Simulation summary

Within AM05, tetragonal Sr2PbSnO6 (space group I4/m, No. 87) is found to have a unit-cell volume (Z = 2) of 283.0 Å³.
α-Ta2C (space group P-3m1) was studied in DFT (r2SCAN), where its unit-cell volume equals 41.40 Å³ and its number of formula units Z equals 1.
tetragonal B3Al2Sb5 (space group I-4m2, No. 119) was studied in CHGNet 0.3.0 (machine-learned potential) (remark: doubtful: it relaxed to a cell whose proportions differ from the given one's by over 8%), where its unit-cell volume (20 atoms) equals 441.5 Å³.
Within DFT (r2SCAN), hexagonal FeZn3 (space group P63/mmc, No. 194) is found to have a unit-cell volume of 105.5 Å³ and a number of formula units Z of 2.
Within DFT (r2SCAN), orthorhombic W2Ir5Pt (space group Amm2, No. 38) is found to have a unit-cell volume of 233.1 Å³ and a number of formula units Z of 2.
stage-1 rubidium graphite was studied in revPBE, where its unit-cell volume (72 atoms) equals 1014 Å³.
Within DFT (PBE), Fe5Pd3B (space group P-62m) is found to have a unit-cell volume of 112.8 Å³, a number of formula units Z of 1 and a volume per atom of 12.53 Å³.
Within DFT (r2SCAN), LaAgIn6 (space group P4/mmm) is found to have a unit-cell volume (8 atoms) of 210.9 Å³.